DFT results

## MnVF₆ [P1̄]
r²SCAN+U results
N_V (300 K): 3.9e+20 cm⁻³
spacing between the uppermost valence band and the next one of like spin: 0.08 eV
depth of the opposite-spin valence-band top below the VBM: 2.98 eV

## BaFePuO₆ [P3̄1c]
r²SCAN+U results
N_V (300 K): 2.2e+20 cm⁻³
spacing between the uppermost valence band and the next one of like spin: 0.00 eV
depth of the opposite-spin valence-band top below the VBM: 0.32 eV

## RbZnCrCl₆ [P312]
r²SCAN+U+rVV10 results
N_V (300 K): 5.5e+20 cm⁻³
spacing between the uppermost valence band and the next one of like spin: 0.00 eV
depth of the opposite-spin valence-band top below the VBM: 0.20 eV

## Pb₃VCl₈ [C222]
r²SCAN+U+rVV10 results
N_V (300 K): 1.1e+20 cm⁻³
spacing between the uppermost valence band and the next one of like spin: 0.03 eV
depth of the opposite-spin valence-band top below the VBM: 1.23 eV

## C₁₈H₂₈CoF₆O₆ [P1̄]
r²SCAN+rVV10 results
N_V (300 K): 7.5e+20 cm⁻³
spacing between the uppermost valence band and the next one of like spin: 0.37 eV
depth of the opposite-spin valence-band top below the VBM: 0.38 eV

## Cr2S3 [P-31c]
DFT (r2SCAN) results
N_V (300 K): 2.1e+20 cm⁻³
spacing between the uppermost valence band and the next one of like spin: 0.00 eV
depth of the opposite-spin valence-band top below the VBM: 0.05 eV

## K₃Np₂PuSe₆ [C2/m]
r²SCAN+rVV10 results
N_V (300 K): 2.9e+20 cm⁻³
spacing between the uppermost valence band and the next one of like spin: 0.04 eV
depth of the opposite-spin valence-band top below the VBM: 1.59 eV

## Ca2Mo3O8 [P-1]
r²SCAN+U results
N_V (300 K): 2.4e+20 cm⁻³
spacing between the uppermost valence band and the next one of like spin: 0.07 eV
depth of the opposite-spin valence-band top below the VBM: 0.19 eV

## CsLiOsCl₆ [P312]
r²SCAN+rVV10 results
N_V (300 K): 4.8e+20 cm⁻³
spacing between the uppermost valence band and the next one of like spin: 1.80 eV
depth of the opposite-spin valence-band top below the VBM: 0.51 eV

## LaScTcO₆ [C2]
DFT (r2SCAN) results
N_V (300 K): 8e+20 cm⁻³
spacing between the uppermost valence band and the next one of like spin: 0.03 eV
depth of the opposite-spin valence-band top below the VBM: 1.57 eV

## Np(SeO₃)₂ [P2₁/c]
DFT (r2SCAN) results
N_V (300 K): 5e+20 cm⁻³
spacing between the uppermost valence band and the next one of like spin: 0.00 eV
depth of the opposite-spin valence-band top below the VBM: 0.93 eV

## Cs₂PaU₂S₆ [C2/m]
r²SCAN+rVV10 results
N_V (300 K): 9.1e+20 cm⁻³
spacing between the uppermost valence band and the next one of like spin: 0.00 eV
depth of the opposite-spin valence-band top below the VBM: 2.67 eV

## BiNpCl₆ [R3̄]
r²SCAN+rVV10 results
N_V (300 K): 1.7e+20 cm⁻³
spacing between the uppermost valence band and the next one of like spin: 0.08 eV
depth of the opposite-spin valence-band top below the VBM: 2.24 eV

## Ce₄O₄Br₃Cl [Amm2]
r²SCAN+rVV10 results
N_V (300 K): 8.2e+20 cm⁻³
spacing between the uppermost valence band and the next one of like spin: 0.02 eV

## Cs2OsCl6 [Fm-3m]
r²SCAN+rVV10 results
N_V (300 K): 1.1e+21 cm⁻³
spacing between the uppermost valence band and the next one of like spin: 1.67 eV
depth of the opposite-spin valence-band top below the VBM: 0.48 eV

## Fe5O2F8 [P21/c]
r²SCAN+U results
N_V (300 K): 1.3e+21 cm⁻³
spacing between the uppermost valence band and the next one of like spin: 0.00 eV
depth of the opposite-spin valence-band top below the VBM: 0.80 eV

## Cd₂Mn(PO₄)₂ [P1̄]
r²SCAN+U results
N_V (300 K): 4.8e+20 cm⁻³
spacing between the uppermost valence band and the next one of like spin: 0.67 eV
depth of the opposite-spin valence-band top below the VBM: 1.24 eV

## Rb₂UBr₄F₂ [C2/m]
r²SCAN+U results
N_V (300 K): 9.5e+19 cm⁻³
spacing between the uppermost valence band and the next one of like spin: 0.22 eV
depth of the opposite-spin valence-band top below the VBM: 0.96 eV

## Fr₂AmO₃ [Cmc2₁]
DFT (r2SCAN) results
N_V (300 K): 4.6e+20 cm⁻³
spacing between the uppermost valence band and the next one of like spin: 0.06 eV
depth of the opposite-spin valence-band top below the VBM: 1.22 eV

## CaNiO(AsO₄) [P2₁2₁2₁]
r²SCAN+U results
N_V (300 K): 4.9e+20 cm⁻³
spacing between the uppermost valence band and the next one of like spin: 0.00 eV
depth of the opposite-spin valence-band top below the VBM: 0.10 eV

## K₃Cr(CN)₆ [P2₁/c]
DFT (r2SCAN) results
N_V (300 K): 1.3e+21 cm⁻³
spacing between the uppermost valence band and the next one of like spin: 0.00 eV
depth of the opposite-spin valence-band top below the VBM: 1.17 eV

## C₉H₁₁ClCu₂O₁₀ [Cmcm]
r²SCAN+rVV10 results
N_V (300 K): 8e+20 cm⁻³
spacing between the uppermost valence band and the next one of like spin: 0.00 eV

## Y₂NiCoO₆ [R3̄]
r²SCAN+U results
N_V (300 K): 5.3e+19 cm⁻³
spacing between the uppermost valence band and the next one of like spin: 0.16 eV
depth of the opposite-spin valence-band top below the VBM: 0.74 eV

## Li₂Tl₂USe₄ [C2/m]
r²SCAN+rVV10 results
N_V (300 K): 2.5e+20 cm⁻³
spacing between the uppermost valence band and the next one of like spin: 0.32 eV
depth of the opposite-spin valence-band top below the VBM: 0.84 eV